Simulation summary

rVV10 predicts that Bi2STeI2 (P3m1) has a calculated direct band gap of 1.122 eV.